Calculated properties

crystal & symmetry & case & method & remark & result \\
\hline
La₆As₃PSe₂ & C2 & - & DFT-PBEsol & - & DOS within ~0.4 eV of EF 0.347 states/eV per atom; highest Γ-point phonon frequency of the simulation cell 235.2 cm^-1; formation energy referenced to the Immm phases of La₃As₂Se and La₃P₂Se 0.899 meV/atom \\
Pr3WO6(BO3) & P63 & - & DFT (r2SCAN) & - & bulk modulus K 130 GPa \\
CsNaGa₂H₈ & R3̄ & - & DFT (r2SCAN) & - & mean atoms-in-molecules (AIM) charge on Cs 0.85 e; mean atoms-in-molecules (AIM) charge on Na 0.88 e; mean atoms-in-molecules (AIM) charge on Ga 1.07 e; mean atoms-in-molecules (AIM) charge on H -0.48 e \\
La₃Ir₅Al₆ & Pmmn & - & DFT (r2SCAN) & - & number of 3p electrons per aluminum atom in filled states 2.0; EF-referenced center of mass of the occupied Al 3p partial DOS -3.59 eV \\
Cs₄CuGe₂O₇ & P1̄ & - & DFT (r2SCAN) & - & net magnetic moment μ 0.0 Bohr magnetons per atom \\
Mo₃Si(100)/TiN(100) interface & - & - & r²SCAN+rVV10 & - & interface separation energy 2.11 J m⁻²; shortest distance across the interface 2.33 Å; work function of the film minus that of the substrate 1.19 eV \\
BaAuGa₁₁ & C2/m & - & DFT (r2SCAN) & - & partial DOS of Ba 5d states at EF per eV and Ba atom 0.30; partial DOS of Au 5d states at EF per eV and Au atom 0.096; partial DOS of Ga 4s states at EF per eV and Ga atom 0.097; partial DOS of Ga 4p states at EF per eV and Ga atom 0.25 \\
Tl₂SrTi₂O₆ & I4/mmm & - & DFT-PBEsol & - & net magnetic moment μ 0.0 Bohr magnetons per atom \\
ordered In₀.₂Ga₀.₈Sb(100) surface & Cmc2₁ & - & DFT (r2SCAN) & - & surface formation energy 0.5 J m⁻² \\
RuAsTe & P2₁/c & - & DFT (r2SCAN) & - & mean Ru on-site force constant 262 N/m; mean As on-site force constant 162 N/m; mean Te on-site force constant 221 N/m \\
NbWIrPt & Pmmm & - & DFT (r2SCAN) & - & reflectance at 450 nm 59 %; reflectance at 550 nm 58 %; reflectance at 633 nm 59 %; reflectance at 650 nm 59 % \\
MgZr5N6 & C2/m & dilute Ba solute & DFT (r2SCAN) & it replaces Mg; with a chemical potential of -1.76 eV for the replaced atom & solution energy relative to the elemental solute 2.59 eV \\
La₈Rh₅Pd & I4̄ & - & DFT (r2SCAN) & - & EFG Vzz (Pd) -11.1 ×10²¹ V/m²; asymmetry parameter of the electric field gradient at Pd 0.00; absolute value of eQV_zz/h at the palladium nucleus 177 MHz; highest Pd NQR frequency 53.1 MHz \\
Sc2Si & P4/nmm & - & DFT (r2SCAN) & - & plasma energy 2.28 eV; Fermi velocity vF (rms) 2.43 ×10⁵ m/s; ρ0λ product 25.3 ×10⁻¹⁶ Ω m²; minimum plasma frequency 2.23 eV; largest principal plasma frequency 2.31 eV; product of bulk resistivity and mean free path (ρ0λ) along the optimal axis 23.7 ×10⁻¹⁶ Ω m² \\
KAu2As & I-42d & - & SCAN & - & hole effective mass mh* harmonically averaged over directions 0.285 m0 \\
Mo₃Al₈ & C2/m & p-type transport & r²SCAN + spin-orbit coupling & The undoped crystal's own electrons and holes change the coefficient by 10 μV/K or more up to 10²⁰ per cm³ at 300 K, up to 10²¹ at 600 K and up to 10²¹ at 900 K, and the second set's often at heavier doping and lower temperature too. Those values, of which some even have their sign reversed, hang on the overlap, and on giving electrons and holes the same relaxation time. HSE06 gives these bands a gap of 0.18 eV & Seebeck coefficient α for a doping density of 1e+18/cm³ at 900 K -58 μV K⁻¹; Seebeck coefficient α for a doping density of 1e+19/cm³ at 900 K -56 μV K⁻¹; Seebeck coefficient α for a doping density of 1e+20/cm³ at 900 K -39 μV K⁻¹; Seebeck coefficient α for a doping density of 1e+21/cm³ at 900 K 78 μV K⁻¹ \\